## M'-YTaO4, Cu replacing Y (Cu_{Y})
the study of a defect (r2SCAN, along one configuration coordinate) results
full width at half-maximum (FWHM) of the defect-related PL band at 300 K: 0.58 eV
defect Huang-Rhys factor S: 9.9